DFT results

When Ba1 Cu2 Hf1 Se4 (space group I222, #23) is calculated with DFT (r2SCAN), the unit-cell volume (16 atoms) is 434.9 Å³.

When Na2Mg5InSn2 (space group I4/mmm) is calculated with DFT (r2SCAN), the cell volume V (20 atoms) is 516.2 Å³.